Q: What does DFT-PBEsol give for RuSi2 (Cmce, orthorhombic)?
A: The bulk modulus is 200 GPa.

Task: estimate the DFT (r2SCAN) result for Cd2AgIO6 (R3, rhombohedral).
Answer: mean Bader atomic volume of silver 17.9 Å³, mean Bader atomic volume of cadmium 15.0 Å³, mean Bader atomic volume of iodine 8.8 Å³ and mean Bader atomic volume of oxygen 13.0 Å³

Task: estimate the r2SCAN+rVV10 result for Np3PaCs4S12 (Im-3m, cubic).
Answer: principal EFG component V_zz at the Cs site 0.30 ×10²¹ V/m², asymmetry parameter of the electric field gradient at Cs 0.30, magnitude of the Cs quadrupole coupling constant 0.025 MHz and highest ν_NQR(Cs) 0.005 MHz

Q: What does rigid-ion Morse (force field) give for ZnMg3Si2O8 (P-3m1, trigonal)?
A: The lowest ω_opt(Γ) (< 0 if imaginary) is 102.8 cm^-1.

Task: estimate the r2SCAN + spin-orbit coupling result for C11H12N4O (P-1, triclinic).
Answer: r2SCAN band gap with spin-orbit coupling 3.37 eV

Task: estimate the hybrid DFT (HSE06) result for Pd in an interstitial position (Pd_i) in o-HfO2 (Pca2_1, orthorhombic) (remark: further charges may be stable).
Answer: zero-phonon line for electron capture in charge state +1 3.16 eV, structural relaxation energy after a defect of charge +1 captures an electron 1.42 eV, average phonon energy ⟨ħω⟩ for electron trapping at a defect of charge +1 59 meV, classical barrier height E_b for radiationless electron capture at defect charge +1 0.53 eV, photoluminescence peak energy for radiative recombination of a conduction-band electron with the defect in charge state +1 1.74 eV and emission bandwidth at 300 K for electron capture by a center of charge +1 0.76 eV

Task: estimate the DFT (r2SCAN) result for Hf4GeC2S (P-6m2, hexagonal).
Answer: shear modulus 118 GPa, modulus of elasticity in tension 287 GPa, Poisson ratio 0.22, ρ 11.4 g/cc, bulk modulus of elasticity 171 GPa and elastic anisotropy (universal index) 0.07

Q: What does r2SCAN+rVV10 give for C6H7Br4NTi (P2_1/c, monoclinic)?
A: The ΔE_hull is 131 meV atom⁻¹, the atomization energy per atom is 4.53 eV atom⁻¹ and the ρ is 2.69 g/cc.